First-principles data

We ran r²SCAN+rVV10 on CeTl2RbI8 (P-1) and found that its unit cell volume is 498.2 Å³ and its number of atoms in the cell is 12.